According to Boltzmann equation in r²SCAN+U, with Ni's mass set to 24.3, gamma-Ni2SiO4 (temperature: 300, mass of: Ni, mass: 24.3) (remark: without scattering by spins) has an average lattice thermal conductivity at 300 K (BTE, r2SCAN+U) with the atomic mass of one element changed of 38.05 W m-1 K-1, a lattice thermal conductivity along the most conductive direction at 300 K from the Boltzmann transport equation (r2SCAN+U, atomic mass of one element changed) of 38.05 W m-1 K-1, a lattice thermal conductivity along the least conductive direction at 300 K (BTE, r2SCAN+U, atomic mass of one element modified) of 38.05 W m-1 K-1, a r²SCAN+U Boltzmann-transport phonon thermal conductivity anisotropy factor (maximum/minimum) at 300 K with one element's atomic mass altered of 1.00, an average isotopically pure lattice thermal conductivity at 300 K (BTE, r2SCAN+U, atomic mass of one element modified) of 39.00 W m-1 K-1 and a κ_L along a at 300 K (r2SCAN+U BTE, one element's mass changed) of 38.05 W m-1 K-1.